O3-VNaO2 | r2SCAN+U | calculated least direct gap: 1.49 eV
CrCsS2 in #166 | HSE06 | calculated least direct gap: 2.57 eV